First-principles data

tetragonal In2 Pb1 Rb2 Sn1 (P4mm, tetragonal); HSE06; unit cell volume: 222.0 Å³; number of formula units Z: 1
monoclinic Fe1 K1 O5 S1 (Cc, monoclinic); r2SCAN; unit cell volume: 457.9 Å³; number of formula units Z: 4
willemite-II Si3N4 (I-43d); PBE; unit cell volume: 273.4 Å³; number of formula units Z: 4
rhombohedral Ni2 Se3 (R-3, rhombohedral); MACE-MPA-0 (machine-learned potential); unit cell volume (hexagonal axes): 532.6 Å³; number of formula units Z: 6
CoNi2Zn (P4/mmm); r2SCAN; unit cell volume (Z = 1): 44.52 Å³
rhombohedral Al4 Au3 Pt1 (R3, rhombohedral); r2SCAN; unit cell volume (hexagonal axes, 24 atoms): 382.1 Å³
orthorhombic Mo1 N3 Y2 (Immm, orthorhombic); r2SCAN; unit cell volume (Z = 2): 162.8 Å³
orthorhombic Au1 Ga3 (Amm2, orthorhombic); PET-OMAD-S (machine-learned potential) (remark: doubtful: it relaxed to a cell whose proportions differ from the given one's by over 8%); unit cell volume (Z = 2): 141.7 Å³
orthorhombic ordered Zr₀.₇₅Ti₀.₂₅Ni₂ (Immm, orthorhombic); EAM (force field) (remark: doubtful: it relaxed to a cell whose proportions differ from the given one's by over 8%); unit cell volume: 325.1 Å³; number of atoms in the cell: 24
hexagonal Hf1 N6 Ta2 Zr3 (P-6m2, hexagonal); HISS; unit cell volume: 134.7 Å³; number of atoms in the cell: 12
monoclinic Al2 In3 N6 Sc1 (Cm, monoclinic); PBEsol; unit cell volume (24 atoms): 322.9 Å³
orthorhombic Cr1 Pt8 W3 (Cmmm, orthorhombic); r2SCAN; unit cell volume (24 atoms): 361.0 Å³
Sr2ReRhO6 (R-3); PBEsol (remark: doubtful); unit cell volume (hexagonal axes): 368.2 Å³; number of formula units Z: 3
SrSnN2 (R-3m); r2SCAN+rVV10; unit cell volume (hexagonal axes): 172.1 Å³; number of atoms in the cell: 12; volume per atom: 14.34 Å³
rhombohedral C2 Ta1 Tm1 (R-3m, rhombohedral); r2SCAN; unit cell volume (hexagonal axes): 152.6 Å³; number of formula units Z: 3
rhombohedral Fe6 Mo1 Ta2 (R-3m, rhombohedral); r2SCAN; unit cell volume (hexagonal axes): 721.4 Å³; number of formula units Z: 6; volume per atom: 13.36 Å³